DFT results

- La2Al2O (Fd-3m): DFT (r2SCAN) net moment 0.00 μB/atom